Formula; Space group; Method; Result
As2Cl4; P-1; rev-vdW-DF2; "cell volume (6 atoms) 171.2 Å³; volume per atom 28.53 Å³"
MgScPtAu; F-43m; HSE06 hybrid DFT; "unit cell volume 281.9 Å³; number of formula units Z 4"